TiRuAs in Ima2, (110) surface
functional: RPBE
adsorption energy of whole H2 in RPBE: -0.18 eV